Computed values

r2SCAN+rVV10 with HSE06 band edges gives P2/c ScTaO4(110) on I-42d CuGaS2(110) a VBM of ScTaO4 relative to CuGaS2 of -3.00 eV and a CBM of ScTaO4 relative to CuGaS2 of 0.611 eV. r²SCAN gives CaGeSeO6 [P312] a single-crystal elastic constant C11 of 309 GPa, a single-crystal elastic constant C12 of 123 GPa, a single-crystal elastic constant C13 of 58.9 GPa, a single-crystal elastic constant C33 of 153 GPa, a single-crystal elastic constant C44 of 52.6 GPa and a single-crystal elastic constant C15 of -20.9 GPa. r2SCAN+rVV10 with HSE06 band edges gives trigonal Ta2C (01-11) on an orthorhombic perovskite BaTiO3 (010) substrate (remark: this method failed a lab check: a barrier's change between two metals on one substrate) a Schottky barrier to the conduction band of 0.0954 eV and a Schottky barrier to the valence band of 3.42 eV. r²SCAN gives Ta7W5 [P4/mmm] a volume per atom of 17 Å³/atom. HSE06 gives a Se substitutional on Si in a-Si33.33O66.67 (⟨…⟩ over sites) (remark: this method failed its lab check; a learned potential made the glass; HSE06 spreads holes too much in silica) a (+/2+) CTL above the VBM of 0.81 eV, a (+/2+) CTL below the CBM of 6.68 eV, a (0/+) CTL above the VBM of 1.40 eV, a (0/+) CTL below the CBM of 6.09 eV, a (-/0) CTL above the VBM of 5.60 eV and a (-/0) CTL below the CBM of 1.89 eV. r²SCAN predicts that NdMnGeH [P4/nmm] has a μ_net without 4f moments of 0.00 μB per formula unit. r²SCAN predicts that NbV3C2 [Imma] has a Nb 4d orbital occupancy per atom of 4.2, an occupied Nb 4d band center relative to the Fermi level of -3.05 eV, a V 3d orbital occupancy per atom of 3.8, an occupied V 3d band center relative to the Fermi level of -2.33 eV, a C 2p orbital occupancy per atom of 3.3 and an occupied C 2p band center relative to the Fermi level of -4.52 eV. HSE06 gives Cl on S's site in LaS2 [Pnma] (site 8d at 0.13 0.57 0.24) a (0/+) CTL above the VBM of 1.29 eV and a (0/+) CTL below the CBM of 0.02 eV.